Simulation summary

[PBEsol+DMFT] VTiO₄ [Pmma]: electronic specific heat coefficient Cel/T = 63.42 mJ/(mol K²)
[r²SCAN] GaZnRhCo [F4̄3m]: energy above the hull (EAH) = 44 meV/atom, E_coh = 3.99 eV atom⁻¹, electronic density of states at the Fermi level N(EF) = 0.25 per eV per atom, band-structure Sommerfeld coefficient γ_band = 2.32 mJ/(mol K²), crystallographic density Dx = 9.66 g/cm³
[r²SCAN] Zn₅Ba [Cmcm]: isochoric heat capacity CV at T = 50 K = 64.8 J/(mol K), isochoric heat capacity CV at T = 100 K = 115.2 J/(mol K), isochoric heat capacity CV at T = 200 K = 139.2 J/(mol K), isochoric heat capacity CV at T = 298 K = 144.6 J/(mol K), isochoric heat capacity CV at T = 600 K = 148.2 J/(mol K), isochoric heat capacity CV at T = 1000 K = 149.4 J/(mol K)
[PBEsol+DMFT] Cu₄Ni₃Co [Fmm2]: electronic specific heat coefficient Cel/T = 113.20 mJ/(mol K²)
[r²SCAN] C49 TiSi2 [Cmcm]: phonon entropy at 50 K = 1.2 J/(mol K), phonon entropy at 100 K = 9.3 J/(mol K), phonon entropy at 200 K = 35.4 J/(mol K), phonon entropy at 298 K = 58.5 J/(mol K), phonon entropy at 600 K = 106.2 J/(mol K), phonon entropy at 1000 K = 143.4 J/(mol K) [experimental value: TiSi2 (orthorhombic, Fddd): standard entropy 61.1 J/(mol K) (298 K)]
[PBEsol+DMFT] NiCaN [P4₂/mmc]: electronic specific heat coefficient Cel/T = 5.322 mJ/(mol K²)
[GGA-PBEsol] SrRh2P2 [I4/mmm]: lowest optical-branch frequency at the BZ center (negative for an imaginary mode) = 99.10 cm^-1, isotropically averaged linear thermal expansion coefficient (TEC) at 300 K = 10.94 ×10⁻⁶ K⁻¹, mean Gruneisen parameter ⟨γ⟩ (300 K) = 1.346, molar heat capacity at constant pressure and 300 K = 117.50 J/(mol K), third-law entropy at 298.15 K = 155.95 J/(mol K)
[r²SCAN] ordered SrCu₂Ge₁.₅Si₀.₅ [P4̄m2]: energy above the hull (EAH) = 74 meV/atom, E_coh = 3.89 eV atom⁻¹, electronic density of states at the Fermi level N(EF) = 0.38 per eV per atom, band-structure Sommerfeld coefficient γ_band = 4.45 mJ/(mol K²), crystallographic density Dx = 6.20 g/cm³
[r²SCAN+U] SnAmCrEuO₆ [F4̄3m]: electronic density of states at the Fermi level N(EF) = 1.00 per eV per atom, band-structure Sommerfeld coefficient γ_band = 23.5 mJ/(mol K²), crystallographic density Dx = 8.87 g/cm³, ΔEf with SOC = -2.631 eV atom⁻¹, density of states at the Fermi energy including spin-orbit interaction = 1.12 per eV per atom
[r²SCAN] La2Pd3PtSn4 [P-4m2]: energy above the hull (EAH) = 20 meV/atom, E_coh = 4.77 eV atom⁻¹, electronic density of states at the Fermi level N(EF) = 0.54 per eV per atom, band-structure Sommerfeld coefficient γ_band = 12.7 mJ/(mol K²), crystallographic density Dx = 9.25 g/cm³, ΔEf with SOC = -0.876 eV atom⁻¹
[r²SCAN+rVV10] Bi₄GaLa₂ [P4̄m2]: energy above the hull (EAH) = 37 meV/atom, E_coh = 3.84 eV atom⁻¹, electronic density of states at the Fermi level N(EF) = 0.30 per eV per atom, band-structure Sommerfeld coefficient γ_band = 4.90 mJ/(mol K²), crystallographic density Dx = 9.08 g/cm³, ΔEf with SOC = -0.725 eV atom⁻¹
[PBEsol+DMFT] Ni5BiTe2 [I4/mmm]: electronic specific heat coefficient Cel/T = 16.016 mJ/(mol K²)